DFT results

HSE06 run on tetragonal TaPd₉In₂ (space group I4/mmm, no. 139) finished: calculated bandgap = 0.00 eV
r²SCAN run on monoclinic InGaSTe₂ (space group Cc, no. 9), -1.5% equibiaxial strain in (001) finished: calculated bandgap = 1.71 eV